{"formula": "MoWO5", "sg": "#38", "xc": "PBEsol", "volume of the conventional unit cell [Å³]": 182.4, "number of atoms in the cell": 14}
{"formula": "KTaWO6", "sg": "#46", "xc": "r2SCAN", "volume of the conventional unit cell (Z = 4) [Å³]": 565.2}
{"formula": "CaMg2Al6O12", "sg": "#174", "xc": "r2SCAN", "volume of the conventional unit cell [Å³]": 185.6, "number of atoms in the cell": 21}
{"formula": "MgTa2Pt4Zn", "sg": "#166", "xc": "r2SCAN", "volume of the unit cell (hexagonal axes, 24 atoms) [Å³]": 383.7}
{"formula": "V5Ru", "sg": "Cmmm", "xc": "r2SCAN+SOC", "volume of the unit cell (Z = 2) [Å³]": 157.9}
{"formula": "wurtzite AlAs", "xc": "PBE", "unit cell volume (4 atoms) [Å³]": 94.45, "volume per atom [Å³]": 23.61}
{"formula": "SrIr2Al", "sg": "#166", "xc": "r2SCAN", "volume of the unit cell (hexagonal axes, 36 atoms) [Å³]": 661.7}
{"formula": "Zr3TiO6Se2", "sg": "#6", "xc": "LDA", "cell volume V [Å³]": 171.9, "number of atoms in the cell": 12, "volume per atom [Å³]": 14.32}